Computed values

r²SCAN+rVV10 gives orthorhombic C2H6AlBr3Te [#57] a barycentre of the filled part of the Te 5s band referenced to the valence band edge Ev of -10.16 eV, a 5p orbital population per Te atom (occupied states) of 3.6, a barycentre of the filled part of the Te 5p band referenced to the valence band edge Ev of -2.10 eV, a 4p orbital population per Br atom (occupied states) of 5.4 and a barycentre of the filled part of the Br 4p band referenced to the valence band edge Ev of -1.62 eV.
r²SCAN with HSE06 band edges predicts that substitutional Zr on the Y site (Zr_Y) in hexagonal YZn3N3 [#194] (in equilibrium with the host's decomposition products) has a defect formation energy E^f for a mid-gap Fermi level of 0.33 eV.